Ta2CrIr in P4/mmm by DFT-r2SCAN -> cell volume 61.39 Å³, number of atoms in the cell 4, volume per atom 15.35 Å³
Ca4AgGa in P4/mmm by DFT-r2SCAN -> cell volume (Z = 1) 183.2 Å³
rhombohedral In2O3 by DFT (LDA) -> cell volume (hexagonal axes) 378.2 Å³, number of formula units Z 6
ScMnNi2 in P4/mmm by DFT-HSE06 -> cell volume 57.94 Å³, number of formula units Z 1, volume per atom 14.49 Å³
Ba3Sr2Au2 in C2/m by DFT-r2SCAN -> cell volume (14 atoms) 616.3 Å³
Ti2Hg in I4/mmm by DFT-PBEsol -> cell volume 105.3 Å³, number of formula units Z 2, volume per atom 17.55 Å³
WOs2Sn in P4/mmm by PET-OMAD-S (machine-learned potential) -> cell volume (Z = 1) 62.88 Å³
Pb3CdSe4 in C2/m by DFT-r2SCAN -> cell volume 445.2 Å³, number of formula units Z 2
LaMg6Cu2 in P4/mmm by DFT-r2SCAN -> cell volume (9 atoms) 196.1 Å³
Sc2CdGeO5 in P3m1 by rev-vdW-DF2 -> cell volume 117.6 Å³, number of formula units Z 1
YPo in Fm-3m by DFT-r2SCAN -> cell volume (8 atoms) 254.4 Å³, volume per atom 31.80 Å³
Ge in Ia-3 by revPBE -> cell volume (16 atoms) 372.8 Å³
MnIn in P6/mmm by SCAN+rVV10 -> cell volume 124.5 Å³, number of atoms in the cell 6
NiCuC4N4 in Cmcm by r2SCAN+rVV10 -> cell volume 578.9 Å³, number of atoms in the cell 40
Pd2InAl in P4/mmm by DFT-HSE06 -> cell volume (4 atoms) 63.43 Å³
cubic ZnS by PBE+D3 -> cell volume (8 atoms) 155.4 Å³
MgB4 in Pnma by PBE0 -> cell volume 176.6 Å³, number of atoms in the cell 20
NiCu3 in P-6m2 by EAM (force field) -> cell volume (4 atoms) 47.09 Å³, volume per atom 11.77 Å³
CdHg2ZnS4 in C2 by DFT-PBEsol -> cell volume 377.2 Å³, number of atoms in the cell 16
La3Rh4Ga4 in Immm by BEEF-vdW -> cell volume (22 atoms) 473.2 Å³
SrGeSSe in P4/mmm by WC -> cell volume 99.35 Å³, number of formula units Z 1, volume per atom 24.84 Å³
rutile HfO2 in P42/mnm by DFT-PBE -> cell volume 75.17 Å³, number of formula units Z 2
Mn3B2N in Cmmm by DFT-r2SCAN -> cell volume (Z = 2) 105.8 Å³
TaNF2 in P-42_1m by r2SCAN+rVV10 -> cell volume 96.56 Å³, number of atoms in the cell 8